Within rev-vdW-DF2, Heusler Ru2MnSi [#225] is found to have a spin moment of Mn of 2.91 μB.

CuAl2-type AgIn2 was studied in DFT (LDA), where its density of states within about 0.2 eV of the Fermi level equals 0.413 states/eV per atom.